compound; symmetry; method; conventional cell volume [Å³]; number of formula units Z; volume per atom [Å³]
Al23Ge6MoO48; Pm, #6; r²SCAN; 781.6; 1; 10.02